## PtSe2Br2 [C2/m]
r2SCAN+rVV10 shifted to the HSE06 gap results
refractive index at long wavelengths: 3.35
electronic permittivity: 11.2
refractive index at 589 nm: 4.55
birefringence at long wavelengths: 0.692
birefringence at 589 nm: 1.834
onset of direct absorption at 1 per μm: 1.55 eV

## Ce4ThN5H4 [I-4]
r2SCAN shifted to the HSE06 gap results
refractive index at long wavelengths: 3.61
electronic permittivity: 13.1
refractive index at 589 nm: 3.74
birefringence at long wavelengths: 0.062
birefringence at 589 nm: 0.028
onset of direct absorption at 1 per μm: 0.45 eV

## SrTb2O4 [Pnma]
r2SCAN shifted to the HSE06 gap results
refractive index at long wavelengths: 1.93
electronic permittivity: 3.71
refractive index at 589 nm: 1.96
birefringence at long wavelengths: 0.037
birefringence at 589 nm: 0.040
Abbe number: 44

## KSrPmBr6 [P-31c]
r2SCAN+rVV10 shifted to the HSE06 gap results
refractive index at long wavelengths: 1.73
electronic permittivity: 3.00
refractive index at 589 nm: 1.76
birefringence at long wavelengths: 0.016
birefringence at 589 nm: 0.017
Abbe number: 31